crystal  symmetry  functional  result
CuGaTi2S6  P4/mmm  MACE-MPA-0 (machine-learned potential)  conventional cell volume 202.7 Å³; number of atoms in the cell 10
Rb4AuCl5  C2/m  r²SCAN+rVV10  conventional cell volume 588.0 Å³; number of formula units Z 2
CSn9  I-4  DFT (r2SCAN)  conventional cell volume 606.8 Å³; number of formula units Z 2
Sc3CO2  P-3m1  DFT (r2SCAN)  conventional cell volume 70.26 Å³; number of formula units Z 1
rammelsbergite (nickel diarsenide)  Pnnm  DFT (r2SCAN)  conventional cell volume 97.46 Å³; number of formula units Z 2
Ge13Sn3  Cm  DFT-PBEsol  conventional cell volume 798.1 Å³; number of atoms in the cell 32
MgO (magnesia)  P4/mmm  DFT (LDA)  conventional cell volume (Z = 1) 30.55 Å³
TaAuAg  P4/nmm  r²SCAN-L  conventional cell volume 106.7 Å³; number of atoms in the cell 6